C4H6ClLiN2 [Pca21] by r2SCAN+rVV10 and r2SCAN → frequency of the strongest Raman-active phonon 2984 cm⁻¹, percentage of the total Raman spectral area in the strongest line 9, differential Raman cross section per unit volume of the strongest line 73 ×10⁻⁹ per cm per sr, Raman efficiency (total) 790 ×10⁻⁹ per cm per sr, average electronic dielectric constant 2.28
ScCoRuP2 [I-4m2] by DFT-r2SCAN → reflectance at 450 nm 43 %, reflectance at 550 nm 46 %, reflectance at 633 nm 49 %, reflectance at 650 nm 49 %